Computed values

Calculations on orthorhombic ScMn6Fe6 in Immm with DFT-r2SCAN yield a hull distance of 85 meV per atom, an energy of cohesion of 3.91 eV atom⁻¹, a density of states at the Fermi level of 0.64 per eV per atom, a γ_band of 19.6 mJ/(mol K²) and a crystal density of 6.77 g cm⁻³. With DFT-r2SCAN, we obtain for monoclinic La2Cu2Ga3 in C2/m a hull distance of 122 meV per atom, an energy of cohesion of 3.91 eV atom⁻¹, a density of states at the Fermi level of 0.57 per eV per atom, a γ_band of 9.38 mJ/(mol K²) and a crystal density of 7.17 g cm⁻³. Calculations on LaPtAl2 in Cmcm with DFT-r2SCAN yield a hull distance of 0.0 meV per atom, an energy of cohesion of 5.22 eV atom⁻¹, a density of states at the Fermi level of 0.41 per eV per atom, a γ_band of 3.84 mJ/(mol K²), a crystal density of 7.53 g cm⁻³ and a spin-orbit-corrected formation energy per atom of -1.018 eV atom⁻¹. With DFT-r2SCAN, we obtain for D019 ZrNi3 in P63/mmc a hull distance of 0.0 meV per atom, an energy of cohesion of 5.35 eV atom⁻¹, a density of states at the Fermi level of 0.33 per eV per atom, a γ_band of 3.08 mJ/(mol K²) and a crystal density of 8.65 g cm⁻³. Experimentally, it has a density of 8.3 g/cm³. With DFT-r2SCAN, we obtain for monoclinic Y4PNS2 in P2/m a hull distance of 80 meV per atom, an energy of cohesion of 5.88 eV atom⁻¹, a density of states at the Fermi level of 0.29 per eV per atom, a γ_band of 5.44 mJ/(mol K²) and a crystal density of 4.83 g cm⁻³. With DFT-r2SCAN, we obtain for tetragonal Pd2In2Bi in P4/mbm a hull distance of 124 meV per atom, an energy of cohesion of 3.39 eV atom⁻¹, a density of states at the Fermi level of 0.34 per eV per atom, a γ_band of 4.00 mJ/(mol K²), a crystal density of 10.62 g cm⁻³ and a spin-orbit-corrected formation energy per atom of -0.318 eV atom⁻¹. Calculations on orthorhombic Cu2IrS4 in Imma with DFT-r2SCAN yield a hull distance of 92 meV per atom, an energy of cohesion of 4.15 eV atom⁻¹, a density of states at the Fermi level of 0.67 per eV per atom, a γ_band of 10.99 mJ/(mol K²), a crystal density of 6.30 g cm⁻³ and a spin-orbit-corrected formation energy per atom of -0.332 eV atom⁻¹. Calculations on tetragonal Ti4MnCo in P4/mmm with DFT-r2SCAN yield a hull distance of 62 meV per atom, an energy of cohesion of 4.58 eV atom⁻¹, a density of states at the Fermi level of 0.92 per eV per atom, a γ_band of 13.02 mJ/(mol K²) and a crystal density of 5.50 g cm⁻³. Calculations on monoclinic Y2ZnInAl in P21/m with DFT-r2SCAN yield a hull distance of 92 meV per atom, an energy of cohesion of 3.62 eV atom⁻¹, a density of states at the Fermi level of 0.53 per eV per atom, a γ_band of 6.30 mJ/(mol K²) and a crystal density of 5.43 g cm⁻³. With DFT-r2SCAN, we obtain for CoNi5Rh2 in Pbam a hull distance of 7 meV per atom, an energy of cohesion of 4.86 eV atom⁻¹, a density of states at the Fermi level of 0.86 per eV per atom, a γ_band of 16.24 mJ/(mol K²) and a crystal density of 10.01 g cm⁻³. With DFT-r2SCAN, we obtain for trigonal SrCrTcO6 in P312 a hull distance of 93 meV per atom, an energy of cohesion of 5.35 eV atom⁻¹, a density of states at the Fermi level of 0.09 per eV per atom, a γ_band of 1.80 mJ/(mol K²) and a crystal density of 4.64 g cm⁻³. Calculations on Mg4FeRh5 in P4/mmm with DFT-r2SCAN yield a hull distance of 3 meV per atom, an energy of cohesion of 4.31 eV atom⁻¹, a density of states at the Fermi level of 0.36 per eV per atom, a γ_band of 8.4 mJ/(mol K²) and a crystal density of 7.67 g cm⁻³. With DFT-r2SCAN, we obtain for monoclinic Nb2V4Co3C3 in C2/c a hull distance of 46 meV per atom, an energy of cohesion of 6.11 eV atom⁻¹, a density of states at the Fermi level of 0.56 per eV per atom, a γ_band of 15.8 mJ/(mol K²) and a crystal density of 7.27 g cm⁻³. With DFT-r2SCAN, we obtain for hexagonal YZn5 in P6/mmm a hull distance of 65 meV per atom, an energy of cohesion of 2.19 eV atom⁻¹, a density of states at the Fermi level of 0.38 per eV per atom, a γ_band of 5.34 mJ/(mol K²) and a crystal density of 6.72 g cm⁻³. Calculations on tetragonal ordered CaMg0.5Zn0.5 in P4/mmm with DFT-r2SCAN yield a hull distance of 62 meV per atom, an energy of cohesion of 1.95 eV atom⁻¹, a density of states at the Fermi level of 0.69 per eV per atom, a γ_band of 3.26 mJ/(mol K²) and a crystal density of 2.54 g cm⁻³. Calculations on monoclinic Mg16Al13 in Cm with DFT-r2SCAN yield a hull distance of 5 meV per atom, an energy of cohesion of 2.57 eV atom⁻¹, a density of states at the Fermi level of 0.34 per eV per atom, a γ_band of 22.9 mJ/(mol K²) and a crystal density of 2.17 g cm⁻³.